First-principles data

Formula, Space group, Theory, Result
Ba₂Pt₂Sb, "C2/c, #15", r²SCAN+rVV10, DOS at EF with SOC 0.61 per eV per atom
U2NpZrN4, P2/m, r2SCAN meta-GGA, DOS at EF with SOC 0.69 per eV per atom
Ti₃C₂Bi, "P6₃/mmc, #194", r2SCAN meta-GGA, DOS at EF with SOC 0.49 per eV per atom
Sc₄Pt, "I4/m, #87", r2SCAN meta-GGA, DOS at EF with SOC 0.53 per eV per atom; atomization energy per atom with SOC 4.78 eV/atom